According to DFT-r2SCAN, strontium zinc oxysulfide (space group No. 36) has a hole mass (along a) of 0.97 m_e, a hole mass (along b) of 1.2 m_e and a hole mass (along c) of 2.8 m_e.
According to DFT-r2SCAN, Ba2Ni2Ga3 intermetallic (space group No. 12) has a formation energy of -0.37 eV per atom.